orthorhombic LaGeH (space group No. 62); r²SCAN; unit cell volume: 221.0 Å³; number of formula units Z: 4
SnZrO3 (space group Pm-3m); GGA-PBEsol; unit cell volume (5 atoms): 70.33 Å³
orthorhombic LiBiZnO2(SO4) (space group No. 62); GGA-PBEsol; unit cell volume (40 atoms): 497.2 Å³
monoclinic Ba3MgCd2O6 (space group No. 5); GGA-PBEsol; unit cell volume: 437.9 Å³; number of atoms in the cell: 24
tetragonal LaMg2PtSi (space group No. 107); r²SCAN; unit cell volume: 215.5 Å³; number of atoms in the cell: 10; volume per atom: 21.55 Å³
monoclinic LaCo (space group No. 11); GGA-PBEsol (remark: doubtful: it relaxed to a cell whose proportions differ from the given one's by over 8%); unit cell volume: 83.87 Å³; number of formula units Z: 2; volume per atom: 20.97 Å³
MgH2 (space group P-3m1); r²SCAN; unit cell volume: 36.09 Å³; number of formula units Z: 1
delta-ZrH2 (space group Fm-3m); GGA-PBE; unit cell volume: 110.3 Å³; number of formula units Z: 4; volume per atom: 9.193 Å³
BaGe2P2 (space group I4/mmm); PW91; unit cell volume (Z = 2): 244.3 Å³; volume per atom: 24.43 Å³
OsO2 (space group P42/mnm); GGA-PBE; unit cell volume (Z = 2): 65.16 Å³; volume per atom: 10.86 Å³
tetragonal Ru3Ag2Cu2 (space group No. 107); GGA-PBEsol; unit cell volume (14 atoms): 193.3 Å³
monoclinic In2GaN3 (space group No. 8); GFN1-xTB (tight binding); unit cell volume (Z = 4): 376.3 Å³
Hf2Zr2TiO10 (space group R3m); r²SCAN; unit cell volume (hexagonal axes, 45 atoms): 472.8 Å³
trigonal potassium scandium double molybdate (space group No. 164); r²SCAN; unit cell volume (Z = 1): 208.3 Å³
Mg4OSe3 (space group R3m); MACE-MPA-0 (machine-learned potential); unit cell volume (hexagonal axes, Z = 3): 559.7 Å³
orthorhombic Pb2LaNbO6 (space group No. 25); r²SCAN; unit cell volume: 175.2 Å³; number of atoms in the cell: 10
D022 tantalum trialuminide; RPBE; unit cell volume (Z = 2): 129.9 Å³
tetragonal K2NiCl4 (space group No. 123); GGA-PBEsol; unit cell volume: 194.6 Å³; number of formula units Z: 1; volume per atom: 27.81 Å³
trigonal Ba3Ni3O8 (space group No. 164); r2SCAN+U; unit cell volume (14 atoms): 205.1 Å³; volume per atom: 14.65 Å³
tetragonal Sc5Pt4Li (space group No. 123); PET-OMAD-S (machine-learned potential); unit cell volume: 177.2 Å³; number of formula units Z: 1; volume per atom: 17.72 Å³
monoclinic yttrium dititanate (space group No. 4); r²SCAN; unit cell volume (Z = 4): 514.4 Å³
orthorhombic SiSn (space group No. 51); DFT-LDA; unit cell volume (4 atoms): 104.0 Å³
BaMgGe (space group P4/nmm); MACE-MPA-0 (machine-learned potential); unit cell volume: 175.4 Å³; number of formula units Z: 2
tetragonal lead zirconate titanate 50/50 (space group No. 123); DFT-LDA; unit cell volume (10 atoms): 128.4 Å³; volume per atom: 12.84 Å³
cubic SrCuH3 (space group No. 221); r²SCAN; unit cell volume (Z = 1): 52.40 Å³
CsCrTe2 (space group R3m); GGA-PBEsol; unit cell volume (hexagonal axes): 373.0 Å³; number of atoms in the cell: 12; volume per atom: 31.08 Å³
ZnInGaSe2STe (space group P1); optB88-vdW; unit cell volume: 190.5 Å³; number of formula units Z: 1
La5GaTe4 (space group I4/m); r2SCAN+rVV10; unit cell volume (Z = 2): 668.4 Å³
monoclinic ZrTiN2 (space group No. 5); PET-OMat-S (machine-learned potential); unit cell volume: 263.2 Å³; number of formula units Z: 6; volume per atom: 10.97 Å³
trigonal W2CrSe4Te2 (space group No. 156); r2SCAN+rVV10; unit cell volume (9 atoms): 202.2 Å³
tetragonal Pt3Ge (space group No. 140); r2SCAN+SOC; unit cell volume (16 atoms): 244.1 Å³
orthorhombic Sr2Mn4SiGe3 (space group No. 38); r²SCAN; unit cell volume: 411.4 Å³; number of formula units Z: 2; volume per atom: 20.57 Å³